First-principles data

[DFT-PBEsol] orthorhombic platinum monosilicide [Pnma, No. 62]: ΘD (elastic) = 339.6 K